Computed values

Calculations on KMnVF6 in P312 with DFT-PBEsol yield a unit cell volume (9 atoms) of 143.6 Å³ and a volume per atom of 15.95 Å³. Calculations on Ag3BS3 in R-3c with DFT-PBE yield a unit cell volume (hexagonal axes) of 1757 Å³ and a number of formula units Z of 12. Calculations on CePdSn in Pnma with DFT-r2SCAN yield a unit cell volume of 285.1 Å³, a number of atoms in the cell of 12 and a volume per atom of 23.76 Å³. With SOGGA11, we obtain for tetragonal Tl2ZnSiSe4 in I-42m, #121 (remark: doubtful: it relaxed to a cell whose proportions differ from the given one's by over 8%) a unit cell volume (16 atoms) of 593.4 Å³. With DFT-r2SCAN, we obtain for Pt4Cu in P-3m1 a unit cell volume of 73.40 Å³ and a number of atoms in the cell of 5. With DFT-PBE, we obtain for monoclinic Y4P3F3 in P2/m, #10 a unit cell volume (10 atoms) of 221.9 Å³. With DFT-PBEsol, we obtain for monoclinic Ge2Bi2STe4 in Cm, #8 a unit cell volume of 546.6 Å³ and a number of atoms in the cell of 18. With DFT-r2SCAN, we obtain for monoclinic Na2Ge3P3 in C2/m, #12 a unit cell volume (32 atoms) of 720.6 Å³ and a volume per atom of 22.52 Å³. Calculations on Ti2Ag in I4/mmm with BLYP yield a unit cell volume (Z = 2) of 108.5 Å³. With DFT-PBEsol, we obtain for tetragonal AlTlPAs in P-4m2, #115 a unit cell volume of 198.0 Å³ and a number of atoms in the cell of 8. Calculations on trigonal B3PAsSb in P3m1, #156 with N12 yield a unit cell volume (6 atoms) of 84.47 Å³ and a volume per atom of 14.08 Å³. With PET-OMat-S (machine-learned potential), we obtain for monoclinic In2PAs in Cm, #8 a unit cell volume of 448.0 Å³ and a number of formula units Z of 4. With DFT-PBEsol, we obtain for rhombohedral CrVNb3N5 in R3m, #160 a unit cell volume (hexagonal axes) of 290.7 Å³ and a number of atoms in the cell of 30. With DFT (LDA), we obtain for tetragonal KCsNO8Br in I-4m2, #119 a unit cell volume (Z = 2) of 378.4 Å³. With MACE-MPA-0 (machine-learned potential), we obtain for tetragonal Cu2SrO2 in I41/amd, #141 a unit cell volume of 301.5 Å³ and a number of atoms in the cell of 20. With DFT-PBEsol, we obtain for LiO4Cl in I-42m a unit cell volume (12 atoms) of 146.5 Å³ and a volume per atom of 12.21 Å³. With DFT-PBE, we obtain for orthorhombic dichlorodioxomolybdenum(VI) (MoO2Cl2) in Fmm2, #42 a unit cell volume of 488.0 Å³ and a number of atoms in the cell of 20. Calculations on Fe6Au2Si in I4/mmm with DFT-r2SCAN yield a unit cell volume of 232.6 Å³ and a number of formula units Z of 2. With DFT-r2SCAN, we obtain for orthorhombic Al3GaN4 in Pmn21, #31 a unit cell volume of 170.2 Å³ and a number of formula units Z of 2. With DFT-r2SCAN, we obtain for Na3Lu4YAg2O10 in R-3m a unit cell volume (hexagonal axes) of 855.6 Å³, a number of atoms in the cell of 60 and a volume per atom of 14.26 Å³. With r²SCAN+rVV10, we obtain for monoclinic SnSiO4 in C2, #5 a unit cell volume of 1945 Å³ and a number of formula units Z of 26. Calculations on ZrPdGe in P-62m with DFT-r2SCAN yield a unit cell volume (9 atoms) of 154.9 Å³. Calculations on cubic TiIr2Ge in Fm-3m, #225 with DFT-r2SCAN yield a unit cell volume of 235.5 Å³ and a number of formula units Z of 4. Calculations on Sn4Ge7Si in P3m1 with GFN1-xTB (tight binding) yield a unit cell volume of 319.9 Å³ and a number of atoms in the cell of 12. With SevenNet-0 (machine-learned potential), we obtain for hexagonal scandium(III) fluoride (ScF3) in P63/mmc, #194 a unit cell volume (Z = 2) of 80.99 Å³ and a volume per atom of 10.12 Å³. With EAM (force field), we obtain for tetragonal CuAuMg6 in P4/mmm, #123 a unit cell volume (Z = 1) of 161.6 Å³. With rev-vdW-DF2, we obtain for monoclinic IBrCl in P21/c, #14 a unit cell volume (Z = 4) of 387.6 Å³. With DFT-r2SCAN, we obtain for Ba2OsC2 in Cmc21 a unit cell volume (20 atoms) of 462.2 Å³. Calculations on triclinic CrSr2N3 in P-1, #2 with MS2 yield a unit cell volume (Z = 2) of 187.0 Å³ and a volume per atom of 15.58 Å³. Calculations on MgCu3Ga3 in R-3 with DFT-r2SCAN yield a unit cell volume (hexagonal axes, 42 atoms) of 655.6 Å³ and a volume per atom of 15.61 Å³. Calculations on orthorhombic Lu2CaSrO5 in Pbam, #55 with DFT-r2SCAN yield a unit cell volume of 511.6 Å³ and a number of atoms in the cell of 36. With r²SCAN+rVV10, we obtain for cubic TlOsSc2 in Fm-3m, #225 a unit cell volume of 302.6 Å³ and a number of atoms in the cell of 16.